Within r2SCAN, Nb₂Ni₅Te₆ [P1̄, #2] is found to have a cell volume V (Z = 2) of 578.5 Å³. Within PBEsol, Sr2PdGa3 [P-6m2] is found to have a cell volume V (Z = 1) of 146.3 Å³. BaZrP₂ [R3̄m, #166] was studied in PBEsol, where its cell volume V (hexagonal axes) equals 286.2 Å³ and its number of atoms in the cell equals 12. Within MACE-MPA-0 (machine-learned potential), Pt₂Si₃Ge [Pm, #6] is found to have a cell volume V of 100.5 Å³ and a number of formula units Z of 1. Within PBE, rutile SnO₂ [P4₂/mnm, #136] is found to have a cell volume V of 76.98 Å³ and a number of formula units Z of 2. Within HSE06, Sc₄MoWO₁₂ [Amm2, #38] is found to have a cell volume V of 439.3 Å³ and a number of formula units Z of 2. Within r²SCAN+rVV10, IrSb2O5 [Pmmn] is found to have a cell volume V (Z = 2) of 203.8 Å³. Hf₂GeTiO₈ [P4̄2m, #111] was studied in PBE, where its cell volume V (12 atoms) equals 126.1 Å³. Within r²SCAN+rVV10, LaNi₄Ge [Cmmm, #65] is found to have a cell volume V of 172.5 Å³ and a number of atoms in the cell of 12. BaRu₂SiP [I4mm, #107] was studied in PET-OMAD-S (machine-learned potential), where its cell volume V equals 194.8 Å³ and its number of atoms in the cell equals 10. Within HSE06, MgGa₂Zn₂ [I4/mmm, #139] is found to have a cell volume V (Z = 2) of 180.9 Å³. Within r2SCAN, CsHg₂AlF₆ [Imma, #74] is found to have a cell volume V of 679.2 Å³, a number of formula units Z of 4 and a volume per atom of 16.98 Å³. Within PBEsol, InGaTe₃ [P6₃/mmc, #194] is found to have a cell volume V of 313.0 Å³ and a number of formula units Z of 2. Within r²SCANh, MgSiAs₂ [Pna2₁, #33] is found to have a cell volume V of 373.9 Å³, a number of atoms in the cell of 16 and a volume per atom of 23.37 Å³. V₂Rh₃Ge [Cmmm, #65] was studied in r2SCAN, where its cell volume V equals 328.3 Å³, its number of atoms in the cell equals 24 and its volume per atom equals 13.68 Å³. Within MACE-MPA-0 (machine-learned potential), cubic PbHfO₃ is found to have a cell volume V of 71.89 Å³ and a number of formula units Z of 1. Within r2SCAN, Sn₂GePb₉ [P3m1, #156] is found to have a cell volume V of 468.3 Å³, a number of atoms in the cell of 12 and a volume per atom of 39.03 Å³. MoCo₃Si₅ [I4̄m2, #119] was studied in SCAN+rVV10, where its cell volume V equals 233.2 Å³ and its number of atoms in the cell equals 18. trigonal K₂GeF₆ was studied in r2SCAN, where its cell volume V (9 atoms) equals 125.8 Å³ and its volume per atom equals 13.98 Å³. Within PBE+U, Ca₃Mn₄BiO₁₂ [Pm, #6] is found to have a cell volume V of 225.2 Å³ and a number of formula units Z of 1. Zr₆In₂C [P4/mmm, #123] was studied in r2SCAN, where its cell volume V equals 185.2 Å³ and its number of atoms in the cell equals 9. Within HSEsol, BiAl(BO₃)₂ [R3̄, #148] is found to have a cell volume V (hexagonal axes) of 298.8 Å³ and a number of atoms in the cell of 30. Within r2SCAN, CaAs₂O₆ [P6₃/mcm, #193] is found to have a cell volume V (18 atoms) of 207.9 Å³. ScMgRhPt [P4/nmm, #129] was studied in r2SCAN, where its cell volume V equals 128.4 Å³ and its number of atoms in the cell equals 8. Within r2SCAN, NaInAs [C2/m, #12] is found to have a cell volume V (12 atoms) of 322.7 Å³. ThRhSbN [P4/nmm, #129] was studied in r2SCAN, where its cell volume V (Z = 2) equals 158.8 Å³. Y4Ag3Al [Pmm2] was studied in r2SCAN, where its cell volume V equals 197.8 Å³ and its number of atoms in the cell equals 8. Within PBE, HfSnO₄ [I4₁md, #109] is found to have a cell volume V of 306.2 Å³ and a number of formula units Z of 4. KRb₃Br₃ClF₄ [Amm2, #38] was studied in PBEsol, where its cell volume V (Z = 2) equals 605.0 Å³. Within r2SCAN, Al₂O₃ [Cmcm, #63] is found to have a cell volume V of 1086 Å³ and a number of atoms in the cell of 100. NbMo₂ [P4/mmm, #123] was studied in PBEsol, where its cell volume V (6 atoms) equals 95.83 Å³ and its volume per atom equals 15.97 Å³. Within PET-OMat-S (machine-learned potential), cubic CoZrF₆ (remark: not the ground state) is found to have a cell volume V of 539.5 Å³, a number of formula units Z of 4 and a volume per atom of 16.86 Å³.